First-principles data

orthorhombic Zr₃NbC₂Ge₂ (Cmm2) by r2SCAN => unit cell volume (Z = 2) 324.1 Å³
tetragonal calcium molybdenum oxide (CaMoO₄) (I4₁/amd) by MACE-MPA-0 (machine-learned potential) => unit cell volume 375.8 Å³, number of formula units Z 4
trigonal Nb₂Ta₄C₃ (P31m) by SevenNet-l3i5 (machine-learned potential) => cell volume V 127.2 Å³, number of formula units Z 1
rhombohedral W₂Ca₃O₉ (R3̄m) by PBEsol+D3(BJ) => unit cell volume (hexagonal axes) 486.4 Å³, number of atoms in the cell 42
Zr2VRh (P4/mmm) by r2SCAN => unit cell volume 73.12 Å³, number of atoms in the cell 4
3R-tungsten(IV) sulfide by GFN1-xTB (tight binding) => unit-cell volume (hexagonal axes) 152.5 Å³, number of formula units Z 3
Mg3BiN (Pm-3m) by r2SCAN => conventional cell volume (Z = 1) 84.90 Å³
HfTiN2O (I4mm) by r2SCAN => unit cell volume (Z = 2) 156.5 Å³
monoclinic InPt₂Sr₂ (C2/c) by r2SCAN => cell volume V 503.6 Å³, number of atoms in the cell 20, volume per atom 25.18 Å³
hexagonal cobalt monosilicide (CoSi) (P6₃/mmc) by LDA => unit cell volume 46.85 Å³, number of atoms in the cell 4, volume per atom 11.71 Å³
rhombohedral cadmium diiodide (CdI₂) (R3̄m) by r2SCAN+D3(BJ) => cell volume (hexagonal axes, Z = 15) 1629 Å³
Se5S4 (P1) by PBE+D3(BJ) => conventional cell volume (Z = 1) 212.3 Å³, volume per atom 23.59 Å³
orthorhombic Pt₂GeSi (Pmn2₁) by LDA => unit cell volume 121.9 Å³, number of formula units Z 2, volume per atom 15.24 Å³
BaAg2SiSe4 (I-42m) by MS-B86bl => unit cell volume (Z = 2) 430.7 Å³, volume per atom 26.92 Å³
trigonal ZnCuLaBaSi₂ (P3m1) by r2SCAN => volume of the conventional unit cell 144.1 Å³, number of formula units Z 1
simple cubic elemental phosphorus by r2SCAN+rVV10 => cell volume V 14.38 Å³, number of atoms in the cell 1, volume per atom 14.38 Å³